First-principles data

PtCo₃Fe₄ (space group P4/mmm) by EAM (force field) → volume of the conventional unit cell 91.52 Å³, number of atoms in the cell 8, volume per atom 11.44 Å³